r2SCAN run on MgCuAu₄Al₂ (R3̄m, #166) finished: unit cell volume (hexagonal axes) = 380.6 Å³, number of atoms in the cell = 24, volume per atom = 15.86 Å³
r2SCAN run on Nb₃Mo₂Co (P4/mmm, #123) finished: unit cell volume (6 atoms) = 95.30 Å³, volume per atom = 15.88 Å³
HSE06 run on SrPt₃Ga₄ (P4/mmm, #123) finished: unit cell volume (Z = 1) = 153.7 Å³
r2SCAN run on NbNiGe (Pnma) finished: unit cell volume (Z = 4) = 169.7 Å³, volume per atom = 14.14 Å³